First-principles data

r2SCAN meta-GGA gives orthorhombic scandium monosilicide in No. 62 a highest phonon energy of 50 meV.

HSE06 hybrid DFT predicts that Cl interstitial at the Ti(0001)/4H-SiC(0001) interface (3.05×10¹⁴ per cm²) (remark: the cell has a built-in field; a lone dopant may differ; an idealized interface; the same calculation in r2SCAN failed its lab check on Si and Ge) has an electron barrier of 1.07 eV and a hole barrier of 2.07 eV.

r2SCAN+rVV10 predicts that NaSmMgCl6 in P-31c has a distance to the next valence band of 0.02 eV.

r2SCAN+rVV10 predicts that rhombohedral Y7MnBr12 in No. 148 has an energy above hull of 32 meV/atom, a cohesive energy of 4.31 eV/atom and a density of 4.43 g/cm³.

r2SCAN meta-GGA predicts that ErMoB3 in P21/m has a states at the Fermi level of 0.20 per eV per atom.

r2SCAN+rVV10 predicts that the Re(0001) (P6_3/mmc)/ScBO3(10-11) (R-3c) interface (remark: this method failed a lab check: work of separation) has a work of separation of 0.956 J/m².

r2SCAN+rVV10 predicts that amorphous SnO2–Ga2O3–In2O3 (69.3 mol% SnO2, 17 mol% Ga2O3, 13.7 mol% In2O3) (remark: a learned potential made the glass) has a density of 6.356 g/cm³, a Young's modulus of 117.638 GPa, a mean coordination of the cations of 5.560, a mean bond length of 2.049 Å and a formation energy of -1.815 eV/atom.

r2SCAN meta-GGA gives SrMg4In4 in P42/nmc a field gradient Vzz (Sr) of -2.54 ×10²¹ V/m², a field gradient's asymmetry (Sr) of 0.00, a quadrupole coupling size (Sr) of 18.7 MHz, a highest NQR line (Sr) of 3.12 MHz, a field gradient Vzz (Mg) of 0.61 ×10²¹ V/m² and a field gradient's asymmetry (Mg) of 0.47.

r2SCAN meta-GGA gives Cu2Sb-type MnFeAs a magnetisation of 0.74 T and a spin polarisation at Fermi level of -54 %.

r2SCAN+U+rVV10 shifted to the HSE06 gap gives monoclinic Li2CeMnCl8 in No. 10 a calculated onset above band gap of 0.14 eV, an onset of direct absorption at 10 per μm of 1.73 eV, a direct absorption at 589 nm of 1.2 per μm and an efficiency of an ideal solar cell 0.5 μm thick by direct absorption of 22.9 %.

r2SCAN with HSE06 band edges gives an oxygen vacancy defect (Vac_O) in orthorhombic dicalcium germanate in No. 62 (site 8d at 0.16 0.54 0.28) (remark: further charges may be stable) a zero phonon line (electron capture at charge +2) of 2.78 eV, a relaxation energy (electron capture at charge +2) of 2.01 eV, a mean phonon energy (electron capture at charge +2) of 15 meV, a lower bound on the Huang Rhys factor (electron capture at charge +2) of 131.9 and a classical barrier to nonradiative capture (electron capture at charge +2) of 0.07 eV.

DFT (PBEsol) predicts that CaFe2O4-type BaGd2O4 has a static dielectric constant of 22.

HSE06 hybrid DFT predicts that Tl2AgMnCl6 in I4/m has a calculated gap of one spin of 4.94 eV.

r2SCAN+rVV10 gives the CoSb3(110) (Im-3)/Ga4GeO8(001) (C2/m) interface a shortest distance across of 1.97 Å.

PET-OMat-S (machine-learned potential) predicts that orthorhombic VPdPt in No. 42 has a bulk modulus of 206 GPa.

r2SCAN+U gives rhombohedral CrNb3(PO4)6 in No. 146 (at 300 K) an isochoric heat capacity of 1.90 MJ/(m³ K).